According to DFT (LDA), LaYInAl (space group F-43m) has an average DOS within approximately ±0.2 eV of the Fermi level of 0.460 states/eV per atom and a Fermi velocity averaged over the Fermi surface of 4.493 10⁵ m/s. According to HSEsol, ordered Mo0.25W0.75 (space group Immm) (+2% biaxial (010) strain at constant perpendicular cell length) has an average DOS within approximately ±0.2 eV of the Fermi level of 0.347 states/eV per atom, a Fermi velocity averaged over the Fermi surface of 8.403 10⁵ m/s, an E_strained − E_unstrained of 28.56 meV/atom and an average of the two in-plane principal stresses (tension taken as positive) of 14.15 GPa. At the vdW-DF3-opt2 level, RhAuSn2 (space group P-3m1) shows an average DOS within approximately ±0.2 eV of the Fermi level of 0.453 states/eV per atom and a Fermi velocity averaged over the Fermi surface of 7.992 10⁵ m/s. According to DFT (r2SCAN), δ′-dititanium nitride (space group I41/amd) (+2.4% [001] uniaxial strain) has an average DOS within approximately ±0.2 eV of the Fermi level of 0.404 states/eV per atom, an E_strained − E_unstrained of 5.903 meV/atom and a uniaxial stress (+ tensile, − compressive) of 6.560 GPa. At the MS2 level, Ag3In2 (space group Fddd) shows an average DOS within approximately ±0.2 eV of the Fermi level of 0.295 states/eV per atom. According to hybrid DFT (HSE06), RuCu8 (space group I4/mmm) has an average DOS within approximately ±0.2 eV of the Fermi level of 0.381 states/eV per atom. According to DFT (PBEsol), RhIn2 (space group Cmc21) (-3% uniaxial strain along [001]) has an average DOS within approximately ±0.2 eV of the Fermi level of 0.453 states/eV per atom, an E_strained − E_unstrained of 3.416 meV/atom and a uniaxial stress (+ tensile, − compressive) of -1.675 GPa. At the vdW-DF3-opt1 level, a slab cut parallel to the (010) plane of La5FeAg2 (around 12 Å in thickness, indices relative to the ordered structure's axes, outermost La exchanged for Y) shows an average DOS within approximately ±0.2 eV of the Fermi level of 1.082 states/eV per atom. At the hybrid DFT (HSE06) level, CaLu2Au3 (space group P4/mmm) shows an average DOS within approximately ±0.2 eV of the Fermi level of 0.487 states/eV per atom. At the DFT (r2SCAN) level, CoFe3Ni4 (space group P4/mmm) (+3% shear deformation between [100] and [001]) shows an average DOS within approximately ±0.2 eV of the Fermi level of 0.598 states/eV per atom, a spin polarization ratio near the Fermi energy of -59.40 % and a largest atomic spin magnetic moment of 3.026 μ_B. At the rev-vdW-DF2 level, Pb5SiC4 (space group R3m) shows an average DOS within approximately ±0.2 eV of the Fermi level of 0.394 states/eV per atom. According to DFT (LDA), Ag2Sb (space group Fm-3m) has an average DOS within approximately ±0.2 eV of the Fermi level of 0.358 states/eV per atom, a Fermi velocity averaged over the Fermi surface of 9.624 10⁵ m/s, a G_VRH of 5.27 GPa, an aggregate Young's modulus Y (VRH) of 15.51 GPa, an elastic stiffness coefficient c11 of 91.88 GPa and an elastic stiffness coefficient c12 of 85.20 GPa.